First-principles data

formula  symmetry  method  result
RbScSe₂  No. 166  DD-PBE0  calculated smallest valence-to-conduction band gap at the same k-point 3.088 eV
Sc₂Rh₄ZnIn  No. 166  r²SCAN  single-crystal elastic constant C33 275.2 GPa; single-crystal elastic constant C44 68.48 GPa; Poisson's ratio (Voigt–Reuss–Hill average) 0.307; longitudinal wave speed cL in a polycrystal 5.396 km/s; transverse acoustic velocity vT in polycrystalline form 2.848 km/s; θD^el 379.6 K